First-principles data

formula & symmetry & theory & result & observed \\
\hline
Ca$_{3}$Al$_{3}$TaSi$_{2}$O$_{14}$ & P321 & DFT-r2SCAN & E_above_hull 13 meV/atom; crystal binding energy relative to isolated atoms 6.53 eV per atom; ρ$_{calc}$ 4.02 g/cc; heat of formation with spin-orbit effects included -3.303 eV per atom & density 4.04 g/cm³ (langasite type, single crystal, 298 K) \\
Cs$_{2}$PaBr$_{6}$ & Fm$\bar{3}$m & r2SCAN+rVV10 & E_above_hull 0.0 meV/atom; crystal binding energy relative to isolated atoms 3.89 eV per atom; ρ$_{calc}$ 4.82 g/cc; heat of formation with spin-orbit effects included -1.960 eV per atom & - \\
BaPbGa4O8 & Imm2 & DFT-r2SCAN & E_above_hull 20 meV/atom; crystal binding energy relative to isolated atoms 4.93 eV per atom; ρ$_{calc}$ 6.01 g/cc; heat of formation with spin-orbit effects included -2.120 eV per atom & - \\
Rb2Li2CeS4 & C2/m & r2SCAN+rVV10 & E_above_hull 0.0 meV/atom; crystal binding energy relative to isolated atoms 4.13 eV per atom; ρ$_{calc}$ 3.42 g/cc & - \\
C$_{11}$H$_{8}$O$_{4}$ & P$\bar{1}$ & r2SCAN+rVV10 & E_above_hull 243 meV/atom; crystal binding energy relative to isolated atoms 5.31 eV per atom; ρ$_{calc}$ 1.56 g/cc & - \\
Ga2Se2S & Imm2 & r2SCAN+rVV10 & E_above_hull 7 meV/atom; crystal binding energy relative to isolated atoms 3.64 eV per atom; ρ$_{calc}$ 4.62 g/cc & - \\
CaAgScTe3 & P21/m & r2SCAN+rVV10 & E_above_hull 15 meV/atom; crystal binding energy relative to isolated atoms 4.10 eV per atom; ρ$_{calc}$ 5.76 g/cc; heat of formation with spin-orbit effects included -1.240 eV per atom & - \\
Ca2Cu(AsO4)2·2H2O & P21/c & r2SCAN+U & E_above_hull 0.0 meV/atom; ρ$_{calc}$ 3.75 g/cc & - \\
CaAs2O6 & C2/c & DFT-r2SCAN & E_above_hull 80 meV/atom; crystal binding energy relative to isolated atoms 4.62 eV per atom; ρ$_{calc}$ 4.40 g/cc & - \\
K$_{2}$NpBr$_{4}$Cl$_{2}$ & C2/m & r2SCAN+rVV10 & E_above_hull 15 meV/atom; crystal binding energy relative to isolated atoms 3.69 eV per atom; ρ$_{calc}$ 4.01 g/cc; heat of formation with spin-orbit effects included -1.982 eV per atom & - \\
Rb4Tl3AgBr8 & R-3m & r2SCAN+rVV10 & E_above_hull 53 meV/atom; crystal binding energy relative to isolated atoms 2.94 eV per atom; ρ$_{calc}$ 4.89 g/cc; heat of formation with spin-orbit effects included -1.323 eV per atom & - \\
Zn$_{2}$SiTe$_{4}$ & I$\bar{4}$2m & r2SCAN+rVV10 & E_above_hull 13 meV/atom; crystal binding energy relative to isolated atoms 2.93 eV per atom; ρ$_{calc}$ 5.33 g/cc; heat of formation with spin-orbit effects included -0.320 eV per atom & - \\
C$_{13}$H$_{14}$CuN$_{2}$O$_{6}$ & P$\bar{1}$ & r2SCAN+rVV10 & E_above_hull 247 meV/atom; crystal binding energy relative to isolated atoms 4.88 eV per atom; ρ$_{calc}$ 1.77 g/cc & - \\
ZrTiO4 & Cmmm & DFT-r2SCAN & E_above_hull 79 meV/atom; crystal binding energy relative to isolated atoms 7.08 eV per atom; ρ$_{calc}$ 4.84 g/cc & ZrTiO4 (orthorhombic, Pbcn): density 5.15 g/cm³ (theoretical density from unit cell) \\
P2NHF4 & P21/c & r2SCAN+rVV10 & E_above_hull 132 meV/atom; crystal binding energy relative to isolated atoms 4.00 eV per atom; ρ$_{calc}$ 2.31 g/cc & - \\
CaCoP$_{2}$O$_{7}$ & P$\bar{1}$ & r2SCAN+U & E_above_hull 5 meV/atom; ρ$_{calc}$ 3.60 g/cc & - \\